Computed values

| compound | space group | system | functional | remark | result |
|---|---|---|---|---|---|
| monoclinic sodium beryllate | P2_1/c | - | r²SCAN | - | K_0 62 GPa |
| La0.208Lu1.792O3 | Ia-3 | random alloy | r²SCAN | - | E_f -3.8 eV/atom |
| tetragonal Pd2Cu | I4/mmm | (001) face, 11.0 Å film | HISS | doubtful: it includes the strain energy of another functional's geometry | γ_surf 1.5 J/m² |
| rhombohedral Cr2GeVS6 | R3 | - | r²SCAN | - | average QTAIM atomic volume of Cr 9.7 Å^3; average QTAIM atomic volume of Ge 11.6 Å^3; average QTAIM atomic volume of V 10.3 Å^3; average QTAIM atomic volume of S 22.2 Å^3 |
| PdSn3 on a 4H-SiC(000-1) substrate | - | - | r²SCAN | - | specific interface energy γ_i 1.63 J/m² |
| triclinic MgV4O10 | P-1 | (01-1) face, VO termination above O, from the bulk band edges | r²SCAN+U | - | surface ionisation energy 6.7 eV |
| F | I4/m | at 0.5 GPa | HSE06+D3(BJ) | - | calculated bandgap energy 6.8 eV |
| monoclinic Sn4SiAs6 | Cc | - | r²SCAN+rVV10 | - | average QTAIM atomic volume of Sn 25.1 Å^3; average QTAIM atomic volume of Si 12.1 Å^3; average QTAIM atomic volume of As 29.7 Å^3 |
| NiTeO3 | Pnma | - | r²SCAN+U | - | E_f -1.2 eV/atom |
| tetragonal HfZrRh2Cu2In2 | P-4m2 | - | r²SCAN | - | zz component of the Hf electric-field-gradient tensor in its principal axis system 1.03 ×10²¹ V/m²; EFG asymmetry (Hf) 0.00; Hf quadrupolar coupling constant C_Q (absolute value) 84.3 MHz; highest zero-field quadrupole resonance frequency of the Hf nuclei 18.1 MHz; zz component of the Zr electric-field-gradient tensor in its principal axis system -0.31 ×10²¹ V/m²; EFG asymmetry (Zr) 0.00 |
| tetragonal Ti2MnFe | P4/mmm | P4/mmm order with 33% unlike pairs | DFT-LDA | - | N(E) within ~0.4 eV of E_F 0.804 states/eV per atom; spin polarisation of the electronic states near the Fermi level -12.90 %; highest spin magnetic moment among all atomic sites 0.339 μB |
| tetragonal MgAgZn2Se4 | I-42m | Hg_{Zn}, 1 in 8 | HSEsol | - | N(E) within ~0.4 eV of E_F 0.433 states/eV per atom |